Calculated properties

According to PET-OMAD-S (machine-learned potential), ScBiO3 (Cc) has a conventional cell volume (Z = 8) of 538.0 Å³.
According to PBE+U, Li3CuCr2F12 (P-3) has a cell volume of 197.5 Å³ and a number of formula units Z of 1.
According to rigid-ion Morse (force field), SnGeSi2O8 (Cmm2) has a unit-cell volume of 227.3 Å³, a number of formula units Z of 2 and a volume per atom of 9.472 Å³.
At the rigid-ion Morse (force field) level, magnesium titanate (MgTiO3) (I4/mcm) shows a volume of the unit cell (Z = 4) of 211.9 Å³.
According to DFT-r2SCAN, SnCuPF (P4/mmm) has a unit cell volume of 68.71 Å³ and a number of atoms in the cell of 4.
According to DFT-HSE06, BaCaRuAlO6 (F-43m) (remark: not the ground state) has a unit cell volume of 460.5 Å³ and a number of atoms in the cell of 40.
According to DFT-PBEsol, Cd4SnTe5 (I4/mmm) has a cell volume (20 atoms) of 554.0 Å³.
According to r2SCANh, potassium ditungstate (K2W2O7) (P21/c) has a unit cell volume of 318.8 Å³, a number of formula units Z of 2 and a volume per atom of 14.49 Å³.
According to r2SCAN+D3(BJ), In7N3As3Sb (Imm2) has a unit cell volume of 632.9 Å³ and a number of atoms in the cell of 28.
At the DFT-r2SCAN level, rock-salt VH (Fm-3m) shows a cell volume of 60.64 Å³ and a number of formula units Z of 4.
At the DFT-r2SCAN level, Tl2Ba3O5Br2 (I4/mmm) shows a conventional cell volume (Z = 2) of 506.4 Å³.
According to Buckingham (force field), brookite (titanium dioxide) has a unit cell volume of 253.6 Å³ and a number of formula units Z of 8.
According to PET-OMAD-S (machine-learned potential), V9Mo2 (C2/m) has a cell volume V (22 atoms) of 293.6 Å³.
At the PET-MAD-S 1.6 (machine-learned potential) level, GaBP2 (Cm) shows a unit cell volume (Z = 6) of 371.2 Å³.
According to r2SCAN+SOC, ordered TiTa0.5Nb0.5C2 (P2/m) has a unit cell volume of 85.37 Å³ and a number of atoms in the cell of 8.
According to DFT-r2SCAN, Bi2SbTe4 (Imma) has a unit cell volume of 992.1 Å³ and a number of formula units Z of 4.